Computed values

With DFT (r2SCAN), we obtain for Y6ZnSi2S14 in P3 a Fröhlich coupling constant α for electrons of 1.65, a polaronic binding energy of a conduction electron of 59 meV, an electron effective mass including polaronic renormalisation of 1.0 mₑ and an effective LO phonon energy ħω_LO of 35 meV.

Calculations on Na5WO6 in C2/m with DFT (r2SCAN) yield an average volume per atom of 12.1 Å³ per atom.

Calculations on TlMn2OsO8 in Cmmm with r2SCAN+U yield an average volume per atom of 11.1 Å³ per atom.

Calculations on NbFeRuAl in F-43m with DFT (r2SCAN) yield a stiffness coefficient c11 of 417 GPa, a stiffness coefficient c12 of 143 GPa and a stiffness coefficient c44 of 134 GPa.

With DFT (PBEsol), we obtain for Mg2Cd3S3Se2 in Imm2 (-1% uniaxial strain along [001]) a direction-averaged hole mass mh (harmonic mean) of 0.434 mₑ, a strain energy of 0.213 meV/atom and a longitudinal stress in uniaxial tension (+) or compression (−) of -0.227 GPa.

With DFT (PBEsol), we obtain for ZnGeO3 ilmenite (-1.2% (0001) biaxial strain) (remark: without LO-TO splitting) a top zone-centre optical mode of 690 cm-1.

With DFT (r2SCAN), we obtain for BaF3 in R-3m an energy above the hull (EAH) of 13 meV/atom, an E_coh of 4.30 eV per atom and a density ρ of 5.36 g/cc.

With DFT (r2SCAN), we obtain for LaMg2Cu2Ge2 in R-3m a Fermi-level DOS projected onto La 5d orbitals (per eV per La atom) of 0.76, a Fermi-level DOS projected onto La 4f orbitals (per eV per La atom) of 0.067, a Fermi-level DOS projected onto Cu 3d orbitals (per eV per Cu atom) of 0.058, a Fermi-level DOS projected onto Ge 4s orbitals (per eV per Ge atom) of 0.007 and a Fermi-level DOS projected onto Ge 4p orbitals (per eV per Ge atom) of 0.14.

With hybrid DFT (HSE06), we obtain for Te_Ge in thortveitite-type Sc2Ge2O7 in C2/m (1 of 6 replaced) an energy of substitution of 4.25 eV.

With r2SCAN with HSE06 band edges, we obtain for interstitial Ag in wurtzite AlN in P63mc (in the growth that favours it most) an E_f(q = -3, EF = E_VBM) of 27.49 eV.

Calculations on Na2Tl7 in P-31m with DFT (r2SCAN) yield a N(EF) including spin-orbit coupling of 0.35 per eV per atom.

Calculations on C3H9Br3P2 in P2_1/c with r2SCAN+rVV10 yield an energy above the hull (EAH) of 8 meV/atom, an E_coh of 3.57 eV per atom and a density ρ of 2.50 g/cc.

Calculations on KRh(SO4)2 in C2/m with hybrid DFT (HSE06) yield a calculated Eg (direct) of 3.46 eV and a calculated band gap in the presence of spin-orbit coupling of 3.46 eV.

Calculations on the NiO(210) surface in Fm-3m (NiO termination above NiO, from the bulk band edges) with r2SCAN+U yield a surface electron affinity of 2.10 eV. In the lab, NiO (Fm-3m) shows a surface electron affinity of 1.8 eV (given as conduction band level).

Calculations on corundum-type V2O3 in R-3c (shear strain of +1.12% between the [0001] and [11-20] directions) with optB88-vdW yield a total magnetic moment per atom of 0.77 μB/atom.

Calculations on PrHo3S6 in P2_1/m with DFT (r2SCAN) yield an electron effective mass along b of 0.41 mₑ, a me* at 14° from the ab-plane normal of 0.90 mₑ and an effective mass mn* for electrons 14° away from the a axis of 1.4 mₑ.

With r2SCAN+U shifted to the HSE06 gap, we obtain for LiMgMoCl6 in P-31c a n∞ of 1.89, an optical dielectric constant of 3.57, a refractive index at 589 nm of 1.94, a birefringence Δn at long wavelengths of 0.028, an optical anisotropy Δn (589 nm) of 0.032 and a V-number of 25.

With r2SCAN with HSE06 band edges, we obtain for Li on Hg's site in Mg2HgCdS4 in I-42m (in the growth that favours it most) a midgap formation energy of 0.39 eV.

With DFT (r2SCAN), we obtain for Nb3ZnC2 in P63/mmc a L* (CIELAB colour) of 80, a colour parameter a* of 1, a CIE 1976 b* coordinate of 4 and a CIELAB chroma C* of 4.

Calculations on YSc2Zn in Immm with DFT (r2SCAN) yield an ε2 at 3 eV excluding the intraband (Drude) term of 9.8 and an ε2 at 5 eV excluding the intraband (Drude) term of 5.0.

Calculations on Zn5CdS4Te2 in Cm with MACE-MPA-0 (machine-learned potential) yield a shear modulus (VRH average) of 22.93 GPa, a polycrystalline Young's modulus (Hill) of 60.16 GPa, a highest Gamma-point phonon wavenumber of the calculated cell of 280.3 cm-1, an energy relative to the composition-weighted average of Zn3S2Te and Cd3S2Te in their Imm2 forms of 10.94 meV/atom, a νH of 0.312 and a longitudinal sound velocity vl (polycrystalline) of 4.194 km s⁻¹.

Calculations on the (110) surface of Cu2AlTeSe2 in Cmc21 (11.9 Å film) with mBEEF yield a DOS near EF (about ±0.2 eV) of 0.606 states/eV per atom.

With optPBE-vdW, we obtain for Ta2VCrCo2 in C2/m an E_f of -0.19 eV per atom.

With DFT (r2SCAN), we obtain for BaCaZnP2 in Cmc2_1 an E_f of -1.16 eV per atom.